Calculated properties

With r2SCANh, we obtain for Li3HgCd2Sb3 (No. 119) a net magnetization of 0.00 μ_B/atom.
Calculations on AgBiOSe (No. 129) with HSE yield a net magnetization of 0.00 μ_B/atom.
Calculations on IrNi (No. 164) with GGA-PBEsol (remark: doubtful) yield a net magnetization of 0.03 μ_B/atom.
Calculations on Ba2VWO6 (No. 225) with r2SCAN+rVV10 yield a net magnetization of 0.00 μ_B/atom.